Formula	Symmetry	Theory	Mean Bader charge (Sm) [e]	Mean Bader charge (Ir) [e]
monoclinic Ir₂Sm₅	C2/c, No. 15	r²SCAN	1.03	-2.58